{"formula": "SnSi7C8", "sg": "R3m", "xc": "PET-OMat-S+D3(BJ) (machine-learned potential)", "lowest zone-center optical phonon frequency (negative if imaginary) [cm-1]": 78.42, "mean κ_lat (T = 300 K) [W/m-K]": 156.9, "lattice thermal conductivity κ⊥ (normal to c) at room temperature [W/m-K]": 207.2, "lattice thermal conductivity κL along c at room temperature [W/m-K]": 56.11, "lattice thermal conductivity (κxx + κyy + κzz)/3 at room temperature with one isotope per element [W/m-K]": 190.8}
{"formula": "SiSeS", "sg": "C2/m, #12", "lab value": "SiSeS (phase not stated): density 2.67 g/cm³ (orthorhombic, shock-synthesised, X-ray density)", "xc": "r2SCAN+rVV10", "energy above hull (E_hull) [meV per atom]": 15, "E_coh [eV/atom]": 4.15, "crystallographic density Dx [g/cm^3]": 2.93}